Simulation summary

Q: What does PET-OMat-S (machine-learned potential) give for cubic perovskite lanthanum scandate?
A: The conventional cell volume (Z = 1) is 67.74 Å³.

Q: What does r2SCAN+rVV10 give for PbSn3O8 in Cmmm?
A: The conventional cell volume (Z = 2) is 299.0 Å³.

Task: estimate the r2SCAN result for tetragonal MgZnSi₂P₄ in I4̄.
Answer: cell volume 318.5 Å³, number of formula units Z 2 and volume per atom 19.91 Å³

Q: What does vdW-DF-C09 give for orthorhombic Ti₂WNbSi₄ in Pmm2?
A: The cell volume is 119.4 Å³ and the number of formula units Z is 1.

Task: estimate the LDA result for cubic MgY₃C in Pm3̄m.
Answer: unit cell volume 116.1 Å³, number of atoms in the cell 5 and volume per atom 23.22 Å³

Q: What does WC give for monoclinic ScPS₂Se₂ in C2?
A: The volume of the conventional unit cell (Z = 2) is 286.2 Å³ and the volume per atom is 23.85 Å³.

Q: What does r2SCAN+rVV10 give for Zr2SeS3 in P-3m1?
A: The conventional cell volume (12 atoms) is 283.3 Å³.

Task: estimate the GFN1-xTB (tight binding) result for Bi2Te5 in C2/m.
Answer: unit-cell volume (Z = 2) 416.6 Å³

Q: What does r2SCAN give for ThMn2Ge2 in I4/mmm?
A: The volume of the unit cell is 188.6 Å³ and the number of atoms in the cell is 10.

Task: estimate the r2SCAN result for KSc3Se4 in R-3m.
Answer: conventional cell volume (hexagonal axes) 554.2 Å³, number of formula units Z 3 and volume per atom 23.09 Å³

Task: estimate the PBEsol result for rhombohedral Cd₃Tl in R3̄m.
Answer: unit cell volume (hexagonal axes) 276.8 Å³ and number of formula units Z 3

Task: estimate the r2SCAN result for L10 titanium aluminide.
Answer: unit cell volume 32.11 Å³, number of atoms in the cell 2 and volume per atom 16.06 Å³

Task: estimate the r2SCAN+D3(BJ) result for tetragonal Hf₃Te₂ in I4/mmm.
Answer: conventional cell volume (Z = 2) 246.3 Å³ and volume per atom 24.63 Å³

Q: What does PET-OMAD-S (machine-learned potential) give for tetragonal GaScN₂ in P4̄m2?
A: The volume of the unit cell is 51.08 Å³ and the number of atoms in the cell is 4.

Q: What does PBEsol give for orthorhombic AgFe₂SbTe₄ in Fmm2 (remark: not the ground state)?
A: The volume of the conventional unit cell is 927.3 Å³ and the number of atoms in the cell is 32.

Q: What does r2SCAN give for cubic antiperovskite Ca₃SbN?
A: The unit-cell volume is 113.8 Å³, the number of formula units Z is 1 and the volume per atom is 22.77 Å³.

Q: What does PET-OMAD-S (machine-learned potential) give for rhombohedral Sc₂SnSe in R3̄m?
A: The cell volume (hexagonal axes, 12 atoms) is 258.7 Å³.

Q: What does r2SCAN give for Ba2CaTe3 in P-3m1?
A: The unit-cell volume is 239.9 Å³ and the number of atoms in the cell is 6.

Task: estimate the PBE+rVV10L result for rhombohedral NbAg in R3̄m.
Answer: cell volume (hexagonal axes) 105.6 Å³ and number of atoms in the cell 6

Task: estimate the PBE+U result for Eu3AlSb3 in Cmce.
Answer: unit cell volume 1900 Å³ and number of formula units Z 8

Q: What does r2SCAN give for Heusler ScAu₂Al?
A: The unit cell volume is 281.0 Å³ and the number of atoms in the cell is 16.

Q: What does r2SCAN give for tetragonal Sr₂Pt₃LiAs₄ in P4̄m2?
A: The unit cell volume is 200.5 Å³ and the number of formula units Z is 1.

Q: What does PBEsol give for Sr2Mg2Ag4AlIn3 in Cm?
A: The cell volume is 565.3 Å³ and the number of formula units Z is 2.

Task: estimate the r2SCAN result for orthorhombic BaCuScTeS₂ in Cmcm.
Answer: volume of the conventional unit cell (24 atoms) 610.1 Å³ and volume per atom 25.42 Å³

Q: What does GAM give for monoclinic Cu₂HgIn₂Se₅ in Cm?
A: The cell volume is 564.9 Å³, the number of atoms in the cell is 20 and the volume per atom is 28.25 Å³.

Task: estimate the AM05 result for Zr4SnC2As in P-6m2.
Answer: unit cell volume 134.3 Å³, number of formula units Z 1 and volume per atom 16.79 Å³

Task: estimate the r2SCAN result for rhombohedral indium gallium zinc oxide in R3m.
Answer: conventional cell volume (hexagonal axes) 245.3 Å³ and number of formula units Z 3

Task: estimate the r2SCAN result for orthorhombic ZrPtGe in Pnma.
Answer: unit-cell volume (Z = 4) 205.6 Å³

Task: estimate the r2SCAN result for orthorhombic Ca₅Zn₂N in Pnma.
Answer: cell volume (Z = 4) 837.8 Å³ and volume per atom 26.18 Å³

Task: estimate the PBEsol result for hexagonal YRh₅ in P6/mmm.
Answer: volume of the conventional unit cell 98.02 Å³ and number of formula units Z 1

Task: estimate the r2SCAN result for monoclinic samarium tantalate in P2/c.
Answer: cell volume (12 atoms) 154.4 Å³

Task: estimate the PBEsol result for triclinic KNaSn₂O₃ in P1.
Answer: cell volume 278.7 Å³, number of atoms in the cell 14 and volume per atom 19.91 Å³